DFT results

Q: What does DFT-r2SCAN give for Ti5NiSb3 (space group P6_3/mcm) (remark: the magnetic order is undecided)?
A: The net magnetic moment is 0.00 μB/formula unit.

Q: What does PBEsol+SOC give for SmPtSi (space group I4_1md) (remark: other calculations of this phase find no net moment)?
A: The net magnetic moment is 5.61 μB/formula unit.

Q: What does DFT-r2SCAN give for Ca2CuAlO3S (space group P4/nmm)?
A: The net magnetic moment is 0.00 μB/formula unit.

Q: What does DFT-r2SCAN give for HfNb8B12 (space group Immm)?
A: The net magnetic moment is 0.00 μB/formula unit.